Calculated properties

- Ge$_2$S$_3$Te (space group Pmn2$_1$), using the Sn$_2$S$_3$Te cell parameters: r2SCAN+rVV10 lowest optical phonon at the zone centre (negative if imaginary) 11.66 cm⁻¹
- Sr$_2$Al$_3$O$_6$F (space group P$\bar{1}$): r2SCAN mean Bader charge (Sr) 1.67 e, mean Bader charge (Al) 2.56 e, mean Bader charge (O) -1.69 e, mean Bader charge (F) -0.86 e
- MnVTe4 (space group P2/m): r2SCAN+rVV10 elastic constant (C11) 70.0 GPa, elastic constant (C12) 22.4 GPa, elastic constant (C13) 19.7 GPa, elastic constant (C22) 69.9 GPa, elastic constant (C23) 20.0 GPa, elastic constant (C33) 42.5 GPa
- rhombohedral Ga$_2$O$_3$ (01$\bar{1}$2)/Nb (100) interface: r2SCAN+rVV10 (remark: carriers leaked into the film; an idealized interface; this method failed its lab check) inverse interface capacitance with relaxed ions -1.4 m²/F, added equivalent oxide thickness with relaxed ions -0.5 Å
- Al$_3$PBiSb (space group P3m1): HSE06 (remark: without LO-TO splitting) highest zone-center phonon frequency 439 cm-1
- SrRuVO$_6$ (space group P3): HSE06 calculated least direct gap 2.62 eV
- CoNi$_2$ (space group I4/mmm), +0.5% isotropic strain within the (001) plane: r2SCAN strain normal to the (001) plane -0.533 %
- amorphous Si$_{0.61}$Sr$_{0.39}$O$_{1.61}$: r2SCAN+rVV10 (remark: a learned potential made the glass) harmonic heat capacity (500 K) 0.701 J/(g K), harmonic heat capacity (600 K) 0.737 J/(g K)